DFT results

Crystal & Theory & Density [g cm⁻³] & Energy above the convex hull of competing phases [meV per atom] & Atomization energy per atom [eV per atom] \\
\hline
elpasolite ScLiK$_{2}$F$_{6}$ & r2SCAN & 3.03 & -19 & 4.87 \\